Na2ScMnO4 (P2/m) by DFT (r2SCAN) => volume of the unit cell (8 atoms) 88.72 Å³
NdCu2O4 (C2/c) by DFT (r2SCAN) => unit cell volume 324.8 Å³, number of atoms in the cell 28
Cs3La3TeS5 (Cm) by MACE-MPA-0 (machine-learned potential) => unit cell volume (Z = 2) 844.0 Å³
Na3Co5O10 (Cm) by r²SCAN+U => unit cell volume (36 atoms) 374.4 Å³
anatase-type ZrO2 by DFT (PBE) => volume of the unit cell (12 atoms) 176.7 Å³
calcium-intercalated graphite (CaC6) by DFT (r2SCAN) => unit cell volume (hexagonal axes) 216.7 Å³, number of atoms in the cell 21
CaAu5Si2 (Immm) by MACE-MPA-0 (machine-learned potential) => unit-cell volume (Z = 2) 312.2 Å³
MoNbN (P3m1) by MACE-MPA-0 (machine-learned potential) => unit cell volume 38.05 Å³, number of atoms in the cell 3, volume per atom 12.68 Å³
Sr2Cu(PO4)2 (C2/m) by DFT (r2SCAN) => unit cell volume 369.7 Å³, number of formula units Z 2
RbAu3Se2 (P-3m1) by MACE-MPA-0 (machine-learned potential) => cell volume V 190.0 Å³, number of formula units Z 1, volume per atom 31.67 Å³
zinc-blende GaBi (F-43m) by r²SCAN+rVV10 => unit-cell volume (Z = 4) 252.2 Å³
BaSrTi2O6 (Pm) by rigid-ion Morse (force field) (remark: doubtful) => cell volume (10 atoms) 124.5 Å³
Ag (R-3m) by SCC-DFTB (tight binding) => cell volume V (hexagonal axes, 9 atoms) 173.4 Å³
Li4I3Cl (Pm-3m) by DFT (PBE) => unit cell volume 200.9 Å³, number of atoms in the cell 8
Mg2PSb3 (Cmc2_1) by SevenNet-l3i5 (machine-learned potential) => conventional cell volume 790.2 Å³, number of formula units Z 4
In2NP (P-4m2) by PET-OMAD-S (machine-learned potential) => unit cell volume 80.13 Å³, number of atoms in the cell 4
Rh5Ge3 (Cmmm) by PET-OMat-S (machine-learned potential) => unit-cell volume (16 atoms) 230.1 Å³
Ca2CdNiO6 (P4/mmm) by DFT (PBEsol) => unit-cell volume (Z = 1) 122.8 Å³
CuVO3 (C2/c) by DFT (r2SCAN) => cell volume V 590.4 Å³, number of atoms in the cell 40
2H-WTe2 (P63/mmc) by vdW-DF-cx => conventional cell volume (Z = 2) 148.9 Å³
RuSn4 (Ccce) by PET-OMAD-S (machine-learned potential) => unit cell volume 458.6 Å³, number of formula units Z 4
MoIr (P4/mmm) by HSEsol => unit cell volume (2 atoms) 28.55 Å³
WGe2 (I4/mmm) by DFT (r2SCAN) => cell volume (Z = 2) 90.36 Å³, volume per atom 15.06 Å³
Sr2BiTaO6 (P21/c) by hybrid DFT (HSE06) => volume of the unit cell 292.6 Å³, number of formula units Z 2
B2 NiAl by DFT (r2SCAN) => unit-cell volume 23.53 Å³, number of atoms in the cell 2
VNiGe (P2_1/m) by DFT (PBEsol) => conventional cell volume (6 atoms) 74.29 Å³
In4Sb2S9 (P2_1/m) by r²SCAN+rVV10 => conventional cell volume 709.8 Å³, number of atoms in the cell 30
L21 ScPd2Al by DFT (r2SCAN) => volume of the conventional unit cell (Z = 4) 256.8 Å³
FeCo4Si3 (Cmmm) by PET-OMat-S (machine-learned potential) => cell volume V 171.4 Å³, number of atoms in the cell 16
Ca3Au4 (R-3) by DFT (r2SCAN) => unit cell volume (hexagonal axes, Z = 6) 974.0 Å³
CdZnS2 (R3m) by PET-MAD-S 1.6 (machine-learned potential) => unit-cell volume (hexagonal axes) 268.3 Å³, number of formula units Z 3
Ca4N2ClI (R-3m) by DFT (r2SCAN) => unit cell volume (hexagonal axes) 500.0 Å³, number of formula units Z 3, volume per atom 20.83 Å³